Calculated properties

formula	space group	theory	result
PdCrSnO₆	P4₂nm	r2SCAN shifted to the HSE06 gap	refractive index at long wavelengths 2.69; electronic permittivity 7.23; refractive index at 589 nm 3.11; birefringence at long wavelengths 0.149; birefringence at 589 nm 0.302; onset of direct absorption at 1 per μm 2.33 eV
GaCrS3	Pnma	r2SCAN shifted to the HSE06 gap	refractive index at long wavelengths 2.51; electronic permittivity 6.30; refractive index at 589 nm 2.70; birefringence at long wavelengths 0.101; birefringence at 589 nm 0.130; Abbe number 9.1
Rb3LaBr6	P21/c	r2SCAN+rVV10 shifted to the HSE06 gap	refractive index at long wavelengths 1.66; electronic permittivity 2.76; refractive index at 589 nm 1.69; birefringence at long wavelengths 0.008; birefringence at 589 nm 0.008; Abbe number 37
Tl2GeTeO6	R3	r2SCAN+rVV10 shifted to the HSE06 gap	refractive index at long wavelengths 2.08; electronic permittivity 4.33; refractive index at 589 nm 2.17; birefringence at long wavelengths 0.022; birefringence at 589 nm 0.024; Abbe number 16